Calculated properties

| Compound | Space group | Functional | Result |
|---|---|---|---|
| Cs₂PtSTe | Imm2 | DFT-r2SCAN | unit cell volume (Z = 2) 340.1 Å³; volume per atom 34.01 Å³ |
| Ge₆Mg | Cmcm | DFT-PBEsol | unit-cell volume 606.6 Å³; number of formula units Z 4; volume per atom 21.66 Å³ |
| Cu₃N | Pm3̄m | DFT-r2SCAN | volume of the conventional unit cell 54.32 Å³; number of formula units Z 1; volume per atom 13.58 Å³ |
| Ca₃S₄Sr | P4/mmm | PET-OMAD-S (machine-learned potential) | cell volume V 187.9 Å³; number of formula units Z 1; volume per atom 23.48 Å³ |
| Sr5RhAg2 | C2/c | DFT-r2SCAN | cell volume (Z = 4) 1140 Å³ |
| KTe₂Y | R3̄m | r2SCAN+rVV10 | cell volume (hexagonal axes, Z = 3) 420.6 Å³; volume per atom 35.05 Å³ |
| K2NiF4-type Ba₂O₄Zr | - | DFT-PBE | volume of the conventional unit cell (Z = 2) 241.6 Å³; volume per atom 17.26 Å³ |
| V2O5 | I4/mmm | r2SCAN+rVV10 | unit cell volume 1294 Å³; number of formula units Z 16 |
| PdTlPb6 | I4/m | DFT-r2SCAN | cell volume V 930.2 Å³; number of formula units Z 4 |
| HfPt₂Zr₃ | P4mm | PET-OMat-S (machine-learned potential) | cell volume 119.5 Å³; number of formula units Z 1 |
| Bi₂ScV₂Zr | I4mm | HSE12s | cell volume V (12 atoms) 243.7 Å³ |
| CaLa₂Mg₃Pt₄ | C222 | DFT-PBEsol | volume of the conventional unit cell (20 atoms) 433.1 Å³ |
| Ir2Ag2AlAs | P4mm | DFT-PBE | unit-cell volume 104.2 Å³; number of formula units Z 1 |
| CaHfS₃ | Pnma | DFT-r2SCAN | unit cell volume (Z = 4) 437.4 Å³; volume per atom 21.87 Å³ |
| AlGa₄InSb₆ | P3m1 | AM05 | volume of the conventional unit cell 359.2 Å³; number of formula units Z 1 |
| MnScAsO6 | P312 | r2SCAN+U | cell volume V (9 atoms) 92.16 Å³ |
| InO₃Sb | Pnma | r2SCAN+rVV10 | unit-cell volume (80 atoms) 1142 Å³ |
| Be₂CuPd | Fm3̄m | DFT-PBE | unit cell volume (16 atoms) 170.6 Å³ |
| rhombohedral K₂O₃Sn₂ | R3̄m | r2SCAN+rVV10 | volume of the unit cell (hexagonal axes, Z = 3) 435.8 Å³ |
| B₆Co₂Y | Immm | DFT-r2SCAN | volume of the conventional unit cell 157.9 Å³; number of formula units Z 2 |
| MoO₆Re | P4/mmm | PET-OMAD-S (machine-learned potential) | unit cell volume 107.1 Å³; number of formula units Z 1; volume per atom 13.39 Å³ |
| Ir₄KO₈ | F4̄3m | DFT-PBEsol | volume of the conventional unit cell 720.2 Å³; number of formula units Z 4; volume per atom 13.85 Å³ |
| Cu₃GeO₄ | Cm | DFT-r2SCAN | unit-cell volume 186.2 Å³; number of atoms in the cell 16; volume per atom 11.64 Å³ |
| Ho2Cu4As5 | I4/mmm | r2SCAN+rVV10 | volume of the unit cell (Z = 2) 380.8 Å³ |
| AuBiCuSn | Pmm2 | DFT-PBE | unit cell volume (Z = 2) 184.8 Å³ |
| Nb₃Sn₂Ta₂Ti | C2 | DFT-r2SCAN | unit-cell volume 296.0 Å³; number of formula units Z 2 |
| CsF₆K₂W | P2₁/c | r2SCAN+U | unit cell volume (20 atoms) 389.8 Å³; volume per atom 19.49 Å³ |
| Ga3Al2As3Sb2 | R3m | DFT-PBEsol | volume of the conventional unit cell (hexagonal axes) 756.8 Å³; number of atoms in the cell 30 |
| hcp Ru | P6₃/mmc | EAM (force field) | unit cell volume 27.16 Å³; number of atoms in the cell 2 |
| Ag₂HgSe₂SnTe₂ | C2 | DFT (LDA) | volume of the unit cell 469.3 Å³; number of formula units Z 2; volume per atom 29.33 Å³ |
| Zn5S3Se2 | R3m | DFT (LDA) | cell volume (hexagonal axes, 30 atoms) 597.5 Å³ |
| B1 CaSe | - | SevenNet-l3i5 (machine-learned potential) | volume of the conventional unit cell (Z = 4) 212.5 Å³ |